DFT results

| Formula | Space group | Case | Method | Remark | Result |
|---|---|---|---|---|---|
| Pt<sub>4</sub>Au | C2/m, No. 12 | - | EAM (force field) | - | lowest optical phonon at the zone centre (negative if imaginary) 33.65 cm⁻¹ |
| In<sub>4</sub>Al<sub>2</sub>AsSb<sub>5</sub> | P3m1, No. 156 | under biaxial strain of -1% in the (0001) plane | DFT-PBEsol | - | lowest optical phonon at the zone centre (negative if imaginary) 23.72 cm⁻¹ |
| Mg<sub>3</sub>VRh<sub>4</sub> | R-3m, No. 166 | - | DFT-PBEsol | - | lowest optical phonon at the zone centre (negative if imaginary) 122.5 cm⁻¹; resistivity from phonons at 300 K (in the basal plane) 16.58 μΩ cm; resistivity from phonons at 300 K (along c) 23.51 μΩ cm; electron-phonon coupling constant λ 0.202; electrons' mean free path at 300 K 9.244 nm |
| Ca<sub>2</sub>MgTeO<sub>6</sub> | C2/m, No. 12 | - | MACE-MPA-0+D3(BJ) (machine-learned potential) | - | lowest optical phonon at the zone centre (negative if imaginary) 84.18 cm⁻¹ |
| NiPd2In3 | P-3m1 | - | SevenNet-0 (machine-learned potential) | - | lowest optical phonon at the zone centre (negative if imaginary) 36.61 cm⁻¹ |
| GeSi4 | I-4m2 | at 1.5 GPa | GFN1-xTB (tight binding) | - | lowest optical phonon at the zone centre (negative if imaginary) 72.96 cm⁻¹ |
| Zr<sub>3</sub>N<sub>2</sub> | R-3m, No. 166 | under an applied pressure of 3 GPa | hybrid DFT (HSE06) | - | lowest optical phonon at the zone centre (negative if imaginary) 104.0 cm⁻¹ |
| ZrSn<sub>2</sub>S<sub>4</sub>Se<sub>2</sub> | P3m1, No. 156 | -1.5% axial strain in the [11-20] direction | MACE-MPA-0+D3(BJ) (machine-learned potential) | - | lowest optical phonon at the zone centre (negative if imaginary) 22.88 cm⁻¹ |
| CoPtAl6 | R3m | - | EAM (force field) | doubtful: it relaxed to a cell whose proportions differ from the given one's by over 8% | lowest optical phonon at the zone centre (negative if imaginary) 41.70 cm⁻¹ |
| Cs<sub>3</sub>SO<sub>4</sub>F | P-43m, No. 215 | - | vdW-DF2 | - | lowest optical phonon at the zone centre (negative if imaginary) -32.73 cm⁻¹ |
| Y<sub>2</sub>Zn<sub>6</sub>Mg | P-3m1, No. 164 | - | DFT-PBEsol | - | lowest optical phonon at the zone centre (negative if imaginary) 80.90 cm⁻¹ |
| Sr<sub>2</sub>Mn<sub>2</sub>OSe<sub>2</sub>F<sub>2</sub> | I4/mmm, No. 139 | - | DFT-PBEsol | - | lowest optical phonon at the zone centre (negative if imaginary) 50.96 cm⁻¹ |